AuCaBaSb in No. 216 | r2SCAN and r2SCAN+rVV10 | largest electro-optic tensor element rij: 2.93 pm/V | maximum electro-optic figure of merit n³r: 247 pm/V | largest electro-optic n³r normalised to the permittivity along the field: 7.53 pm/V | index of refraction (n): 4.388
SnZn₂GeN₄ in No. 31 | DFT (r2SCAN) | largest electro-optic tensor element rij: 1.08 pm/V | maximum electro-optic figure of merit n³r: 17.4 pm/V | largest electro-optic n³r normalised to the permittivity along the field: 1.48 pm/V
Be₃SrO₄ in No. 190 | DFT (r2SCAN) | largest electro-optic tensor element rij: 0.25 pm/V | maximum electro-optic figure of merit n³r: 1.27 pm/V | largest electro-optic n³r normalised to the permittivity along the field: 0.16 pm/V
cristobalite-like GeSe₂ in No. 122 | r2SCAN and r2SCAN+rVV10 | largest electro-optic tensor element rij: 7.74 pm/V | maximum electro-optic figure of merit n³r: 142 pm/V | largest electro-optic n³r normalised to the permittivity along the field: 14.8 pm/V
AlAsS₄ in No. 23 | r2SCAN and r2SCAN+rVV10 | largest electro-optic tensor element rij: 3.05 pm/V | maximum electro-optic figure of merit n³r: 26.1 pm/V | largest electro-optic n³r normalised to the permittivity along the field: 5.76 pm/V
AlY₃S₆ in No. 36 | DFT (r2SCAN) | largest electro-optic tensor element rij: 2.03 pm/V | maximum electro-optic figure of merit n³r: 27.9 pm/V | largest electro-optic n³r normalised to the permittivity along the field: 2.27 pm/V
WOF4 in I4 | r2SCAN and r2SCAN+rVV10 | largest electro-optic tensor element rij: 9.41 pm/V | maximum electro-optic figure of merit n³r: 51.5 pm/V | largest electro-optic n³r normalised to the permittivity along the field: 9.16 pm/V
CdCu₂SiTe₂S₂ in No. 5 | DFT (r2SCAN) | largest electro-optic tensor element rij: 5.43 pm/V | maximum electro-optic figure of merit n³r: 145 pm/V | largest electro-optic n³r normalised to the permittivity along the field: 12.6 pm/V
TiMgSiO₅ in No. 9 | DFT (r2SCAN) | largest electro-optic tensor element rij: 111 pm/V | maximum electro-optic figure of merit n³r: 995 pm/V | largest electro-optic n³r normalised to the permittivity along the field: 16.8 pm/V
In₂TeO₆ in No. 150 | DFT (r2SCAN) | largest electro-optic tensor element rij: 0.53 pm/V | maximum electro-optic figure of merit n³r: 4.20 pm/V | largest electro-optic n³r normalised to the permittivity along the field: 0.37 pm/V